Simulation summary

1. Pt<sub>2</sub>Ga<sub>3</sub> [P-3m1, No. 164]: DFT (r2SCAN) states at the Fermi level 0.25 per eV per atom
2. Tl3US4 [Cmmm]: r²SCAN+rVV10 shifted to the HSE06 gap calculated onset above band gap 0.12 eV, onset of direct absorption at 10 per μm 2.47 eV, direct absorption at 589 nm 4.5 per μm, efficiency of an ideal solar cell 0.5 μm thick by direct absorption 25.6 %